Simulation summary

At the r2SCAN level, the (10-12) trigonal Nb4W2Mo3 surface (space group No. 164) shows an E_surf of 3.29 J/m².

At the r2SCAN level, the (311) cubic TiPdPb surface (space group No. 216) (remark: may be polar) shows an E_surf of 1.36 J/m².

According to r2SCAN, the (110) cubic HfTaTc2 surface (space group No. 225) has an E_surf of 2.84 J/m².

At the r2SCAN level, the (213) tetragonal mercuric oxide surface (remark: perhaps lowered by a distortion) shows an E_surf of 0.41 J/m².

According to PBEsol, the (11-20) surface of SrMgZn2Ge2 (space group P-3m1) (4.3 Å film) has an E_surf of 0.80 J/m².

At the r2SCAN level, the (100) half-Heusler MgNiSb surface (no spin) shows an E_surf of 1.23 J/m².

At the r2SCAN level, the (010) wolframite-type magnesium molybdate surface shows an E_surf of 0.58 J/m².

According to r2SCAN+SOC, the (10-10) surface of LuRhSn (space group P-62m) (6.5 Å film) (remark: doubtful: it includes the strain energy of another functional's geometry) has an E_surf of 1.52 J/m².

According to r2SCAN+rVV10, the (530) orthorhombic In4GaN5 surface (space group No. 36) has an E_surf of 1.77 J/m².

At the r2SCAN+rVV10 level, the (11-20) surface of HgIn2S4 (space group R3m) shows an E_surf of 0.58 J/m².

According to MACE-MPA-0 (machine-learned potential), the (0001) hexagonal Ir3Rh surface (space group No. 194) (4.4 Å film) has an E_surf of 2.38 J/m².

According to r2SCAN, the (001) tetragonal NdRh2Pd4InB surface (space group No. 99) has an E_surf of 1.52 J/m².

According to r2SCAN, the (201) monoclinic Fe4Co5Ge surface (space group No. 12) has an E_surf of 2.46 J/m².

At the r2SCAN level, the (110) cubic Fe2AlSi surface (space group No. 225) shows an E_surf of 1.89 J/m².

According to HSE06, the (100) orthorhombic Pb4CdS5 surface (space group No. 71) (6.1 Å film) (remark: doubtful: it includes the strain energy of another functional's geometry) has an E_surf of 0.67 J/m².

According to r2SCAN, the (210) orthorhombic ZrPtGe surface (space group No. 62) has an E_surf of 1.55 J/m².

According to r2SCAN+rVV10, the (201) face of orthorhombic Mg2(BO3)(OH) (space group No. 33) has an E_surf of 1.31 J/m².

At the r2SCAN level, the (11-20) rhombohedral BaSrAuN surface (space group No. 160) shows an E_surf of 0.61 J/m².

At the r2SCAN level, the (101) tetragonal LaNiPN surface (space group No. 129) (top layer La, then Ni) shows an E_surf of 1.52 J/m².

At the LDA level, the (100) tetragonal Cd5S4Se surface (space group No. 82) (13.9 Å film) (remark: doubtful: it includes the strain energy of another functional's geometry) shows an E_surf of 0.86 J/m².

At the r2SCAN level, the (01-12) rhombohedral Ca2AlTaO6 surface (space group No. 146) shows an E_surf of 1.22 J/m².

According to r2SCAN, the (530) orthorhombic GaAl4N5 surface (space group No. 36) has an E_surf of 2.40 J/m².

At the r2SCAN+rVV10 level, the (100) orthorhombic Ga5As3Te3 surface (space group No. 25) shows an E_surf of 0.63 J/m².

At the r2SCAN level, the (001) surface of La3HgO2 (space group Immm) shows an E_surf of 0.83 J/m².